Calculated properties

r²SCAN run on monoclinic HfO₂ (space group P2₁/c, no. 14), nearest-neighbor V_Hf–Ti_Hf pair (remark: some electrons of Ti_Hf–v_Hf(-5) may be the host's own; Ti_Hf–v_Hf(-5) may not be converged; Ti_Hf–v_Hf can rearrange into a lower defect; v_Hf(-4) may not be converged) finished: binding energy Eb for Ti_Hf′ + V_Hf′′′′ → (Ti_Hf-V_Hf)′′′′′ (> 0 is attractive) = -0.48 eV
r²SCAN with HSE06 band edges run on CuNaS₃Ti (space group Pnma, no. 62), point defect F_S, Wyck. 4c, x/a = 0.09, y/b = 0.25, z/c = 0.57 finished: unpaired electron count at charge +1 = 0.00, unpaired electron count at charge 0 = 1
r²SCAN run on AuGaInZr (space group Pmmm, no. 47) finished: elastic constant C11 = 177 GPa, elastic constant C12 = 92.2 GPa, elastic constant C13 = 96.7 GPa, elastic constant C22 = 180 GPa, elastic constant C23 = 74.3 GPa, elastic constant C33 = 164 GPa
r²SCAN+rVV10 run on Cd₃HgSe₄ (space group I4̄2m, no. 121) finished: ρ_calc = 6.21 g/cm^3, energy above the convex hull of competing phases = 10 meV atom⁻¹, cohesion energy = 2.54 eV/atom
r²SCAN+rVV10 run on Ge₄SSe₃ (space group P1̄, no. 2) finished: n(Ge 4s) per atom summed over filled states = 1.8, occupied Ge 4s band centre relative to the VBM = -6.89 eV, n(Ge 4p) per atom summed over filled states = 2.0, n(Se 4p) per atom summed over filled states = 4.3, occupied Se 4p band centre relative to the VBM = -3.16 eV, n(S 3p) per atom summed over filled states = 4.4
PBEsol run on Ge₂HgTe₄Zn (space group C2/m, no. 12) finished: lowest zone-centre optic mode frequency (negative when imaginary) = 51.04 cm^-1
r²SCAN run on chalcopyrite As₂GeMg, temperature: 900, carriers: electrons, doping: 19 finished: Fröhlich scattering fraction for electrons in the impurity-free crystal at 900 K = 82 %, inverse electron lifetime due to polar phonons in the impurity-free crystal at 900 K = 66.9 per ps, electrical conductivity at an electron concentration of 10¹⁹ cm⁻³ and 900 K (AMSET) = 51 S/cm, conduction-band deformation potential = 3.1 eV, electronic dielectric constant supplied to AMSET = 9.9
r²SCAN with HSE06 band edges run on As₄FeSi₄ (space group P1, no. 1), point defect O_As, on the 1a site, fractional coordinates 0.76, 0.66, 0.57 finished: photoluminescence linewidth at 300 K for recombination of a valence-band hole with the defect in charge state 0 = 0.23 eV
r²SCAN+rVV10 run on Pm-3m ScPt3(100) on Fm-3m CaF2(110), fit 4 finished: minimum distance across the interface d_min = 2.08 Å, interface dipole = 2.57 eV
r²SCAN run on HfO₃Sn (space group R3̄c, no. 167) finished: cell volume per atom = 13.6 Å3/atom
r²SCAN run on Mo₂TaV₅ (space group I4/mmm, no. 139) finished: magnitude of the Mo quadrupole coupling constant = 0.678 MHz, highest nuclear quadrupole resonance frequency of molybdenum = 0.182 MHz
r²SCAN run on La₇O₃₀Ta₃W₄ (space group P1̄, no. 2) finished: electron mass 16° off the [11̄1̄] direction = 8.6 m₀, electron mass 16° off the [111] direction = 13 m₀, electron mass 12° off the [011̄] direction = 35 m₀
r²SCAN run on scheelite-type GeHfO₄ finished: energy above hull (E_hull) = 0.0 meV atom⁻¹, cohesion energy = 6.43 eV/atom, ρ_calc = 8.44 g/cm^3, E_form (SOC) = -2.824 eV/atom
r²SCAN+rVV10 run on Ca₂EuI₆ (space group C2/m, no. 12) finished: energy above hull (E_hull) = 7 meV atom⁻¹, cohesion energy = 3.57 eV/atom, ρ_calc = 4.41 g/cm^3, E_form (SOC) = -1.824 eV/atom
TASK run on YH2Cl (space group P6/mmm), Se substituting for Cl, 25% Se (remark: doubtful) finished: net spin magnetic moment per cell = 0.463 μB, maximum site-projected spin moment = 0.205 μB
r²SCAN+rVV10 run on Rb₂Se₃Ti (space group P1̄, no. 2) finished: electron DOS effective mass = 8.7 m₀, Nc at 300 K = 6.5e+20 per cm³, E_CB2 − E_CB1 = 0.72 eV, hole effective mass = 3.7 m₀, density of states effective mass of holes = 6.1 m₀, NV (300 K) = 3.7e+20 per cm³